Cs2LiPO4 (Cmc21) by DFT (r2SCAN) => area fraction of the dominant facet family in the Wulff shape 52 %
diamond cubic Si, interstitial Cu neighboring a substitutional Sn impurity by hybrid DFT (HSE06) => (+/0) defect level above the top of the valence band 1.06 eV, (+/0) defect level below the bottom of the conduction band 0.09 eV
orthorhombic CaGeO3 perovskite, electron trapped by its own lattice distortion by DFT (r2SCAN) (remark: no self-trapped carrier was found) => energy gain upon self-trapping 0.00 eV
Gd2V2O7 (C2) by r²SCAN+U => conduction-band effective mass at 24° from [101] 4.0 m₀, electron effective mass along the b axis 5.5 m₀, conduction-band effective mass at 7° from [10−1] 6.2 m₀
Tb3CuO6 (P-1) by Meep, on r²SCAN+U with the gap of HSE06 => extinction ratio of the wire grid at 365 nm 9.9 dB, transmission of the wire grid at 365 nm 75 %
Hf2Nb2Au (I4/mmm) by DFT (r2SCAN) => Im ε_inter at ħω = 0.5 eV 87, Im ε_inter at ħω = 0.75 eV 68, Im ε_inter at ħω = 1 eV 48, Im ε_inter at ħω = 1.25 eV 27, Im ε_inter at ħω = 1.5 eV 23, Im ε_inter at ħω = 2 eV 25
V6WO12 (R-3), same cell size and shape as In6WO12 by DFT (LDA) => total magnetic moment per atom 0.6 μB/atom
Sc2Mg3Pt4 (C2/m) by DFT (r2SCAN) => bulk resistivity times mean free path along the axis where the product is largest 28.3 ×10⁻¹⁶ Ω m²
LiZn(SO4)F (Pnma), (101) surface plane, terminated by a half-occupied layer of Li over F by DFT (r2SCAN) => calculated surface band gap 4.34 eV
Cu2HfTe3 (C2/m) by hybrid DFT (HSE06) => calculated band gap 0.3 eV
Li21Fe4O16 (C2) by r²SCAN+U => total magnetic moment per atom 0.5 μB/atom
Sc4PS3 (Cmmm) by DFT (r2SCAN) => minimum Sc–P interatomic distance 2.56 Å, minimum Sc–S interatomic distance 2.62 Å